We ran r2SCAN with HSE06's shift on amorphous Ge29Ga18Te53 (remark: a learned potential made the glass; this method failed a lab check: Tauc gap, between like materials) and found that its theoretical optical gap E_opt from Tauc extrapolation is 0.750 eV. We ran r2SCAN with HSE06's shift on melt-quenched amorphous Si21As22Te57 (remark: a learned potential made the glass; this method failed a lab check: Tauc gap, between like materials) and found that its theoretical optical gap E_opt from Tauc extrapolation is 0.991 eV.